DFT results

| Crystal | Space group | Theory | Result |
|---|---|---|---|
| Ge4La2NiRh3 | P-4m2, No. 115 | r²SCAN | modulus of the nickel nuclear quadrupole coupling e²Qq/h 12.7 MHz; position of the highest-frequency peak in the nickel NQR spectrum 6.36 MHz |
| Al4AuCo3 | P4/mmm, No. 123 | r²SCAN + spin-orbit coupling | Au orbital magnetic moment (spin quantization axis along a) 0.014 μ_B |
| BaBi2Ca2 | P-3m1, No. 164 | r²SCAN + spin-orbit coupling | magnitude of the valence-band spin splitting 0.00 meV; spin-splitting coefficient αVB 0.00 eV Å; spin splitting of the conduction band 0.00 meV; spin-splitting strength α in the conduction band 0.00 eV Å |
| AuLiMgSn | F-43m, No. 216 | r²SCAN | L* (CIELAB colour) 79; CIE a* 1; b* value -7; CIELAB chroma C* 7 |